Na2Fe3F8 (R-3m) | r²SCAN+U (remark: the magnetic order is undecided) | net magnetic moment: 0.92 μB/atom
Bi2Al2V2O9 (Pbam) | r²SCAN (remark: the magnetic order is undecided) | net magnetic moment: 0.27 μB/atom
NaMo2O4 (P-1) | r²SCAN+U | net magnetic moment: 0.14 μB/atom
ScTi3TaC5 (R3m) | r²SCAN | net magnetic moment: 0.00 μB/atom
CaThAl4C4 (P-3m1) | r²SCAN | net magnetic moment: 0.00 μB/atom
ZrGeTe4 (Cmc21) | r²SCAN+D4 | net magnetic moment: 0.00 μB/atom
Ac4BiO4Br (Cm) | r²SCANh | net magnetic moment: 0.00 μB/atom
orthorhombic barium chloride | r²SCAN+rVV10 | net magnetic moment: 0.00 μB/atom